Calculated properties

At the DFT-PBEsol level, La4Sb3 (space group I4/mmm) shows a total magnetic moment per formula unit of 0.00 μB.
At the r2SCAN+rVV10 level, tetragonal LaCdAsO (space group #129) shows a net magnetic moment of 0.00 μB per formula unit.
According to DFT-r2SCAN, wurtzite-stannite Cu$_{2}$CdGeS$_{4}$ (space group #31) has a total spin moment per formula unit of 0.00 μB.
According to r2SCAN+D4, cubic GdLi (space group #221) (remark: another spin order may be lower) has a magnetic moment per formula unit of 8.65 μB.
According to r2SCAN+U, LiScGeO4 (space group Pnma) has a net moment per formula unit of 0.00 μB.
According to PBE+U, monoclinic Na$_{8}$Ni$_{5}$O$_{10}$ (space group #8) (remark: another spin order may be lower) has a net moment per formula unit of 2.00 μB.
According to DFT-r2SCAN, orthorhombic VRuP (space group #62) has a magnetic moment of 0.00 μB per formula unit.
At the DFT-r2SCAN level, monoclinic YWN$_{3}$ (space group #9) shows a net magnetic moment of 0.00 μB/formula unit.
At the DFT-r2SCAN level, triclinic CsBa$_{7}$Ir$_{12}$O$_{36}$(O$_{2}$) (space group #1) (remark: the magnetic order is undecided) shows a total magnetic moment per formula unit of 0.00 μB.
According to DFT-r2SCAN, triclinic Na$_{2}$TiO$_{3}$ (space group #2) has a total spin moment of 0.00 μB per formula unit.
At the DFT-r2SCAN level, AlTiO3F (space group P4_2/m, No. 84) shows a magnetic moment of 0.00 μB per formula unit.
At the DFT-r2SCAN level, rhombohedral Fe$_{4}$Ru$_{8}$GaSi$_{3}$ (space group #166) shows a magnetic moment of 15.51 μB per formula unit.
At the DFT-r2SCAN level, monoclinic MnNiSi$_{2}$ (space group #11) shows a magnetic moment per formula unit of 0.00 μB.
According to DFT (LDA), gamma′-Fe$_{4}$C (space group #221) has a net magnetisation per formula unit of 7.79 μB.
According to DFT-r2SCAN, orthorhombic LaB$_{2}$N (space group #65) has a total magnetic moment of 0.00 μB/formula unit.
At the BEEF-vdW level, orthorhombic Ti$_{2}$Ir$_{5}$Mn (space group #38) (remark: another spin order may be lower) shows a magnetic moment of 3.07 μB/formula unit.